Computed values

| Compound | Symmetry | Functional | Remark | Pugh's ratio B/G | vl [km/s] | Shear-wave speed cs [km/s] | Average sound velocity [km/s] | Debye temperature TD [K] | Minimal lattice thermal conductivity (k_min) [W/m·K] |
|---|---|---|---|---|---|---|---|---|---|
| AgGa5Al2 | P1 | DFT-r2SCAN | metallic, and in good metals electrons carry most of the heat | 3.14 | 4.06 | 1.92 | 2.16 | 247 | 0.65 |
| In2AlAs3 | I-4m2 | r2SCAN+rVV10 | - | 1.99 | 4.64 | 2.54 | 2.83 | 284 | 0.61 |